Within r²SCAN, tetragonal W₅Si₂ [P4/mmm] is found to have a cell volume of 112.1 Å³ and a number of atoms in the cell of 7.
Within r2SCAN+rVV10, RbTlCl2 [P4/mmm] is found to have a cell volume (4 atoms) of 112.9 Å³.
Within r²SCAN, rhombohedral Tl₆WO₁₂ [R-3] is found to have a cell volume (hexagonal axes) of 776.9 Å³ and a number of formula units Z of 3.
orthorhombic NiGe₂ [Cmce] was studied in r²SCAN, where its cell volume equals 355.4 Å³ and its number of formula units Z equals 8.
D022 NbAl₃ was studied in r²SCAN, where its cell volume equals 126.2 Å³ and its number of formula units Z equals 2.
SrHg2Ga2 [I4/mmm] was studied in GGA-PBEsol, where its cell volume (Z = 2) equals 234.1 Å³ and its volume per atom equals 23.41 Å³.
Within LDA, hexagonal NbPI [P-6m2] is found to have a cell volume of 141.5 Å³ and a number of formula units Z of 2.
Within PBEsol+SOC, CsRbV2N4 [F-43m] is found to have a cell volume (32 atoms) of 561.8 Å³.